According to GGA-PBE, NbPS [Immm] has a volume of the unit cell of 195.7 Å³, a number of atoms in the cell of 12 and a volume per atom of 16.31 Å³.
At the r²SCAN level, orthorhombic TaP (tantalum phosphide) [Pnma] shows a unit cell volume (Z = 4) of 129.5 Å³ and a volume per atom of 16.19 Å³.
At the GGA-PBEsol level, hexagonal lanthanum oxide shows a unit cell volume of 80.03 Å³, a number of formula units Z of 1 and a volume per atom of 16.01 Å³.
At the SevenNet-0+D3(BJ) (machine-learned potential) level, trigonal CaBr<sub>2</sub> (calcium bromide) [P-3m1] shows a volume of the unit cell of 96.31 Å³ and a number of atoms in the cell of 3.
According to r²SCAN, tetragonal CuFeHf<sub>2</sub> [P4/mmm] has a unit cell volume (Z = 1) of 63.88 Å³.
At the r²SCAN level, Ag2Cu3Al3 [C2/m] shows a conventional cell volume (Z = 2) of 227.9 Å³.
At the r²SCAN level, cubic SrH<sub>2</sub> (strontium hydride) [Fm-3m] shows a unit cell volume of 201.8 Å³ and a number of formula units Z of 4.
At the PET-MAD-S 1.6 (machine-learned potential) level, tetragonal V<sub>3</sub>Ta<sub>2</sub>HfC<sub>6</sub> [P4mm] shows a conventional cell volume (Z = 1) of 125.0 Å³.
According to MACE-MPA-0 (machine-learned potential), hexagonal AgNi [P-6m2] has a volume of the conventional unit cell of 29.16 Å³ and a number of formula units Z of 1.
According to r2SCAN+D4, monoclinic OH<sub>2</sub>I<sub>3</sub>Cl [P2<sub>1</sub>] has a volume of the conventional unit cell of 386.8 Å³, a number of formula units Z of 2 and a volume per atom of 27.63 Å³.
According to r²SCAN, NiIr3Sb12 [R-3] has a unit cell volume (hexagonal axes, Z = 3) of 1208 Å³.
According to r2SCAN+rVV10, cubic PrBi (praseodymium bismuthide) [Fm-3m] has a cell volume (Z = 4) of 277.9 Å³.
At the HSE level, trigonal HfAgCsF<sub>6</sub> [P312] shows a unit cell volume of 204.7 Å³ and a number of atoms in the cell of 9.
According to r²SCAN, monoclinic Be<sub>2</sub>NaCsF<sub>6</sub> [P2<sub>1</sub>] has a volume of the conventional unit cell of 314.0 Å³ and a number of formula units Z of 2.
According to PBE+D3(BJ), trigonal Te [P3121] has a cell volume V of 95.30 Å³ and a number of atoms in the cell of 3.
At the r²SCAN level, cubic Os<sub>4</sub>Zr<sub>11</sub> [Fm-3m] shows a volume of the unit cell of 2446 Å³ and a number of formula units Z of 8.
At the GGA-PBEsol level, hexagonal PbCdLa [P6<sub>3</sub>mc] shows a unit-cell volume (Z = 2) of 166.2 Å³.
At the PET-OMat-S (machine-learned potential) level, cubic Zr<sub>3</sub>Sb [Pm-3m] shows a unit-cell volume of 88.32 Å³ and a number of atoms in the cell of 4.
At the r²SCAN level, trigonal Al<sub>3</sub>InP<sub>3</sub>As [P3m1] shows a unit cell volume of 178.9 Å³ and a number of formula units Z of 1.
According to HSE, monoclinic Be<sub>3</sub>H<sub>4</sub>F<sub>2</sub> [C2] has a unit cell volume (18 atoms) of 202.7 Å³.
At the HSE06+D3 level, orthorhombic Sb<sub>2</sub>TeS<sub>5</sub> [Cmcm] shows a volume of the unit cell (32 atoms) of 909.8 Å³.
According to GGA-PBEsol, K2CdF6 [Fm-3m] has a volume of the unit cell of 574.2 Å³, a number of formula units Z of 4 and a volume per atom of 15.95 Å³.
At the MACE-MPA-0 (machine-learned potential) level, SrPbF6 [R-3] shows a cell volume (hexagonal axes) of 366.6 Å³ and a number of atoms in the cell of 24.
At the GGA-PBEsol level, hexagonal PdS (palladium sulfide) [P6<sub>3</sub>/mmc] shows a cell volume (Z = 2) of 62.87 Å³.
According to optPBE-vdW, tetragonal Mo<sub>3</sub>Ta<sub>2</sub>HfC<sub>6</sub> [P4/mmm] has a volume of the conventional unit cell (12 atoms) of 133.6 Å³.
At the r2SCAN+rVV10 level, orthorhombic HSO<sub>3</sub>F (fluorosulfuric acid) [P2<sub>1</sub>2<sub>1</sub>2<sub>1</sub>] shows a unit cell volume of 283.9 Å³ and a number of formula units Z of 4.
According to SevenNet-l3i5 (machine-learned potential), hexagonal AlW<sub>2</sub>NbC<sub>2</sub> [P6<sub>3</sub>/mmc] has a cell volume (Z = 2) of 154.2 Å³.
According to r²SCAN, Mo2MnGaN [P4/mmm] has a cell volume (Z = 1) of 65.30 Å³ and a volume per atom of 13.06 Å³.
At the LDA level, orthorhombic GaInO<sub>3</sub> [Pnma] shows a unit-cell volume (20 atoms) of 204.8 Å³.
At the r²SCAN level, tetragonal Ag<sub>2</sub>NiLa<sub>2</sub> [I4/mmm] shows a unit cell volume (10 atoms) of 231.2 Å³.
At the LDA level, ε-dititanium nitride shows a cell volume (Z = 2) of 70.41 Å³ and a volume per atom of 11.73 Å³.
At the r²SCAN level, monoclinic Y<sub>2</sub>Ge<sub>3</sub>Si<sub>2</sub> [C2/m] shows a volume of the unit cell of 282.7 Å³ and a number of formula units Z of 2.